UAs₂ (uranium diarsenide) (P4/nmm, tetragonal) by optB86b-vdW (remark: in its own antiferromagnetic order) -> net moment 0.0 μB per atom
Mg₅GaAl₂ (Cmcm, orthorhombic) by DFT (r2SCAN) -> mean Bader charge (Mg) 1.19 e, mean Bader charge (Ga) -1.67 e, mean Bader charge (Al) -2.13 e